Calculated properties

barium iron tantalate (space group P4/mmm); PBEsol+DMFT (remark: not the ground state); largest lasting moment of a d shell in the paramagnet: 4.605 μB; largest instantaneous moment of a d shell: 4.645 μB
W2MoS6 (space group P3m1); HSE06 with spin–orbit coupling; undoped conductivity over relaxation time (a, 900 K): 0.0019 ×10¹⁸ per Ω m s
Zn₂Ba₃As₄ (space group C2/m); HSE06 with spin–orbit coupling; undoped conductivity over relaxation time (third, 300 K): 0.45 ×10¹⁸ per Ω m s; undoped conductivity over relaxation time (third, 600 K): 0.46 ×10¹⁸ per Ω m s; undoped conductivity over relaxation time (third, 900 K): 0.51 ×10¹⁸ per Ω m s
LaCa₅ (space group P4/mmm); r2SCAN; states at the Fermi level per eV per atom of its element (Ca 3d): 0.66; states at the Fermi level per eV per atom of its element (La 5d): 1.27; states at the Fermi level per eV per atom of its element (La 4f): 0.12
ZnPd₆La₂ (space group P3̄m1); r2SCAN; field gradient Vzz (La): -3.30 ×10²¹ V/m²; field gradient's asymmetry (La): 0.00; quadrupole coupling size (La): 16.4 MHz; highest NQR line (La): 3.52 MHz; field gradient Vzz (Pd): -12.5 ×10²¹ V/m²; field gradient's asymmetry (Pd): 0.75
dimanganese trisulfide (space group R3̄c), at 6 gigapascals; LDA; net magnetic moment: 0.00 μB per atom
RhNi₂Mo (space group I4̄m2); r2SCAN; plasma frequency: 4.84 eV; rms Fermi velocity: 3.79 ×10⁵ m/s; resistivity times mean free path: 8.46 ×10⁻¹⁶ Ω m²; lowest plasma frequency: 4.23 eV; highest plasma frequency: 5.12 eV; resistivity times mean free path along best axis: 7.70 ×10⁻¹⁶ Ω m²
ordered Mo₀.₇₅W₀.₂₅SSe (space group P1); r2SCAN+D3(BJ); density: 6.598 g/cm³; mean distance to the nearest neighbour: 2.439 Å; lattice constant a: 6.462 Å; lattice constant b: 6.462 Å; lattice constant c: 6.615 Å; mean distance from Mo to its 6 nearest neighbours: 2.464 Å
Ni₂FeS₄ (space group C2/m), same cell size and shape as FeNi₂Se₄; SevenNet-0 (machine-learned potential); lowest optical phonon at the zone centre (negative if imaginary): -68.61 cm⁻¹
In₂Pt₅Ni (space group I4/mmm), double counting: fixed, kelvin: 600; PBEsol+DMFT at 600 K with a fixed double counting; magnetic ions' share of the states at the poorer edge of the gap by DMFT, taken as 0 if there is no gap or a wide band sets it: 0.00 %
In₅Ni₃Y₂ (space group Cmc2₁); r2SCAN; plasma energy in r2SCAN: 3.25 eV; resistivity at 300 K of a square wire 8 nm wide in r2SCAN: 25.8 μΩ cm; phonon-limited resistivity at 77 K by Ziman's formula in r2SCAN: 8.19 μΩ cm; Drude lifetime of the electrons at 300 K in r2SCAN: 11.0 fs; rise of the phonon-limited resistivity with temperature at 300 K in r2SCAN: 0.349 % per K; ratio of the highest to the lowest resistivity by direction: 6.72
Al₄PtSr (space group Cmcm); r2SCAN; width of hyperbolic range: 0.00 eV; mean interband ε2 from 800 to 2500 nm: 41